Computed values

Within r2SCAN+rVV10, Br4 S8 Te1 V4 (Pmmn, No. 59) is found to have a D_calc of 3.43 g/cm³, a decomposition energy ΔEd (compound minus competing phases) of 66 meV/atom and an atomization energy per atom of 3.93 eV atom⁻¹.